Computed values

AlB2-type USi2, (10-11) surface plane
functional: DFT (r2SCAN)
ΔE_ads of undissociated H2 at the r²SCAN level: -0.18 eV

thiospinel Zr2CuS4, (100) surface plane
functional: DFT (r2SCAN)
ΔE_ads of undissociated H2 at the r²SCAN level: -0.16 eV